Formula	Space group	Functional	Remark	Result
gold aluminum oxide AuAlO2	No. 33	SevenNet-0 (machine-learned potential)	-	cell volume 249.9 Å³; number of atoms in the cell 16
zirconium titanium zinc nitride Zr2Ti4Zn3N3	No. 15	r2SCAN	-	cell volume (Z = 4) 649.0 Å³
titanium iron antimonide Ti10FeSb5	No. 97	r2SCAN	-	cell volume 573.4 Å³; number of formula units Z 2
Co-Cu-Au-Ni compound CoCuAuNi2	No. 99	HSE06	doubtful: the cell isn't fully relaxed	cell volume 132.6 Å³; number of formula units Z 2; volume per atom 13.26 Å³
V3BC	No. 63	r2SCAN	-	cell volume 201.2 Å³; number of atoms in the cell 20
FeBaSi4O10	No. 130	rev-vdW-DF2	-	cell volume (Z = 4) 926.7 Å³
zinc nickel oxide Zn2NiO4	No. 91	r2SCAN	-	cell volume (28 atoms) 280.0 Å³; volume per atom 10.00 Å³
indium oxide In2O3	No. 62	r2SCAN	-	cell volume 237.1 Å³; number of atoms in the cell 20; volume per atom 11.86 Å³